## Zr₆MnBi₂ intermetallic [P-62m, No. 189]
r2SCAN results
cell volume: 204.1 Å³
number of formula units Z: 1

## Ta2PtTi3 [R-3m]
r2SCAN+SOC results
cell volume (hexagonal axes): 302.2 Å³
number of formula units Z: 3

## L12 TaRh3 [Pm-3m]
sX-LDA results
cell volume (Z = 1): 55.43 Å³

## GaAl₃P₂As₂ [P3m1, No. 156]
HSE06 results
cell volume: 173.5 Å³
number of formula units Z: 1